DFT results

Within PET-MAD-S 1.6 (machine-learned potential), rutile tungsten dioxide (P4₂/mnm) is found to have a unit cell volume of 65.97 Å³, a number of atoms in the cell of 6 and a volume per atom of 10.99 Å³.

beta-triniobium octachloride (R3̄m) was studied in r²SCAN+rVV10, where its unit cell volume (hexagonal axes) equals 1449 Å³, its number of atoms in the cell equals 66 and its volume per atom equals 21.96 Å³.

Within rev-vdW-DF2, Y3C (C2/m) is found to have a cell volume of 398.9 Å³ and a number of atoms in the cell of 16.

Within PBEsol, Cd₄SSeTe₂ (R3m) is found to have a cell volume V (hexagonal axes) of 725.2 Å³ and a number of formula units Z of 3.

ScTaAu8 (P4/m) was studied in PET-MAD-S 1.6 (machine-learned potential), where its unit-cell volume equals 175.6 Å³, its number of atoms in the cell equals 10 and its volume per atom equals 17.56 Å³.

Y3Ni2RhAs3 (Cmcm) was studied in r2SCAN, where its unit-cell volume (72 atoms) equals 1345 Å³.

Within SevenNet-0 (machine-learned potential), ZnCa₂As₂ (Cmc2₁) is found to have a unit cell volume of 483.7 Å³, a number of formula units Z of 4 and a volume per atom of 24.18 Å³.

AsTeS₃ (P2₁/m) was studied in r²SCAN+rVV10, where its cell volume equals 245.1 Å³, its number of atoms in the cell equals 10 and its volume per atom equals 24.51 Å³.

Within PBEsol, Co5NiPt3 (P31m) is found to have a unit-cell volume of 110.8 Å³ and a number of formula units Z of 1.

Within HSE06, Au₅Pt (C2/m) is found to have a cell volume of 205.3 Å³, a number of formula units Z of 2 and a volume per atom of 17.11 Å³.

Within PBE, ordered Cd₀.₅Hg₀.₅Te (R3m) is found to have a volume of the unit cell (hexagonal axes, 12 atoms) of 444.1 Å³ and a volume per atom of 37.01 Å³.

Within r²SCAN+rVV10, RbGeH3 (Pnma) is found to have a unit cell volume of 358.6 Å³ and a number of formula units Z of 4.

Within TM, tungsten tetraboride (P6₃/mmc) is found to have a volume of the unit cell of 81.63 Å³ and a number of formula units Z of 2.

Ru₂SrTe₅ (Pmn2₁) was studied in r2SCAN, where its unit cell volume equals 2140 Å³, its number of formula units Z equals 10 and its volume per atom equals 26.75 Å³.

Within WC, Ga₂CaSe₂Te₂ (Cccm) is found to have a unit-cell volume of 773.1 Å³ and a number of atoms in the cell of 28.

Within AM05, AlInAsSb (Pmm2) is found to have a cell volume (4 atoms) of 116.0 Å³ and a volume per atom of 29.01 Å³.